Calculated properties

Mg$_2$RhAu (P4/mmm, No. 123) by r2SCAN -> unit-cell volume (Z = 1) 63.68 Å³, volume per atom 15.92 Å³